DFT results

- molybdenum monoboride (space group Pnma): r²SCAN unit cell volume 82.70 Å³, number of formula units Z 4, volume per atom 10.34 Å³
- K2Li2Ta3NbO12 (space group R3): SevenNet-0 (machine-learned potential) unit-cell volume (hexagonal axes, 60 atoms) 768.9 Å³
- Ti4Ir2Si3Ge (space group Amm2): r²SCAN cell volume V 296.3 Å³, number of formula units Z 2, volume per atom 14.81 Å³
- HfTiC2 (space group P4/mmm): PBEsol unit cell volume 44.64 Å³, number of formula units Z 1
- Sc5BiSe4 (space group Immm): r²SCAN volume of the unit cell 434.5 Å³, number of formula units Z 2
- aluminum oxyhydroxide (space group P212121): r²SCAN conventional cell volume (Z = 4) 111.7 Å³
- AgInSn2 (space group P-3m1): PBEsol unit cell volume (4 atoms) 101.1 Å³, volume per atom 25.29 Å³
- NaCl-type indium monotelluride: PBEsol volume of the unit cell 233.7 Å³, number of formula units Z 4
- Co3NiCu4 (space group C2): PBEsol volume of the conventional unit cell 173.5 Å³, number of formula units Z 2, volume per atom 10.85 Å³
- zinc blende boron phosphide (space group F-43m): r2SCAN+rVV10 unit-cell volume 92.99 Å³, number of atoms in the cell 8, volume per atom 11.62 Å³
- GaAlAsN (space group P3m1): PET-OMAD-S (machine-learned potential) unit-cell volume (Z = 1) 66.08 Å³, volume per atom 16.52 Å³
- Ti4Ni7Ge6 (space group Im-3m): PBEsol conventional cell volume 443.4 Å³, number of formula units Z 2